Calculated properties

Ca₆SiGeO₂ [Fm-3m] was studied in GGA-PBEsol (remark: doubtful: the cell and its end members may not have kept one structure), where its ΔE_mix vs. Pm-3m Ca₃GeO and Pm-3m Ca₃SiO equals 0.024 meV per atom.